First-principles data

intermetallic TaNbWMo (F-43m) was studied in PET-OMat-S (machine-learned potential), where its unit cell volume (16 atoms) equals 272.1 Å³. Within DFT (PBEsol), Ca2Cu2SiGe (P-6m2) is found to have a unit cell volume of 118.1 Å³ and a number of atoms in the cell of 6.